compound  space group  system  method  remark  transition level above valence band (0/-1) [eV]  transition level below conduction band (0/-1) [eV]
MgZn3O4  Pmn21  N on O's site, site 2a at 0 0.17 0.62  r²SCAN with HSE06 band edges  further charges may be stable  2.00  1.20